Computed values

cubic perovskite potassium zinc fluoride (space group Pm-3m, cubic) by GGA-PBE -> volume of the unit cell (5 atoms) 70.30 Å³
Mg5NbIr6 (space group Immm, orthorhombic) by r²SCAN -> cell volume 358.6 Å³, number of atoms in the cell 24, volume per atom 14.94 Å³
Ag2Zn2SiO5 (space group Pc, monoclinic) by r²SCAN -> volume of the unit cell (80 atoms) 1015 Å³, volume per atom 12.69 Å³
Pb4SSeTe2 (space group Imma, orthorhombic) by r²SCAN -> volume of the unit cell 1002 Å³, number of formula units Z 4, volume per atom 31.31 Å³
In2AlP3 (space group P3m1, trigonal) by GGA-PBE -> cell volume V 148.6 Å³, number of atoms in the cell 6
FeB-type YNi by r²SCAN -> cell volume V (Z = 4) 160.7 Å³
Sc7Hf4Co4 (space group Fm-3m, cubic) by GGA-PBE -> unit cell volume (Z = 8) 2279 Å³
Sc3IrPt2 (space group C2/m, monoclinic) by r²SCAN -> volume of the unit cell (Z = 2) 208.2 Å³, volume per atom 17.35 Å³